Calculated properties

PBE predicts that HoN (space group Fm-3m, No. 225) has a unit cell volume of 115.9 Å³ and a number of atoms in the cell of 8. HSEsol predicts that Cu4Ir5Ni (space group P3m1, No. 156) has a cell volume of 127.8 Å³ and a number of atoms in the cell of 10. SevenNet-l3i5 (machine-learned potential) gives N3NbTiZr (space group P-3m1, No. 164) a volume of the unit cell of 130.4 Å³ and a number of formula units Z of 2. PBEsol predicts that Ca2InIr2 (space group Immm, No. 71) has a unit cell volume of 214.9 Å³ and a number of atoms in the cell of 10. LDA predicts that InGa2Al2As5 (space group Cm) has a volume of the conventional unit cell (20 atoms) of 464.8 Å³. HSE06 gives CuInSb (space group I4mm, No. 107) a conventional cell volume (Z = 2) of 129.6 Å³. PET-OMat-S (machine-learned potential) predicts that CoNiPt (space group P4/nmm, No. 129) has a cell volume of 75.42 Å³, a number of atoms in the cell of 6 and a volume per atom of 12.57 Å³. HISS gives Nb2CrCo (space group P4/mmm) a unit cell volume of 56.78 Å³, a number of atoms in the cell of 4 and a volume per atom of 14.20 Å³. PBE+D3(BJ) predicts that BrCl3I2Ti2 (space group Pm, No. 6) has a unit cell volume of 227.8 Å³ and a number of atoms in the cell of 8. r²SCAN+rVV10 gives AsSbSr2Zn (space group Cmc21, No. 36) a unit cell volume (20 atoms) of 593.0 Å³. r²SCAN+rVV10 gives ordered ZnTe0.25S0.75 (space group Pmn21, No. 31) a unit-cell volume (16 atoms) of 341.1 Å³. PBEsol gives AlGa3N6Sc2 (space group P2/m, No. 10) a cell volume V (12 atoms) of 118.8 Å³. BLYP gives Cl6HfRb2 (space group R-3, No. 148) a cell volume (hexagonal axes, Z = 3) of 906.7 Å³. rVV10 predicts that MoSSe (space group P21/m) has a unit-cell volume of 120.9 Å³ and a number of formula units Z of 2. PET-OMat-S (machine-learned potential) gives AuInLiSn (space group F-43m, No. 216) a cell volume V of 337.3 Å³ and a number of atoms in the cell of 16. vdW-DF-cx gives C3NbV3W2 (space group R3, No. 146) a volume of the conventional unit cell (hexagonal axes) of 318.6 Å³, a number of formula units Z of 3 and a volume per atom of 11.80 Å³.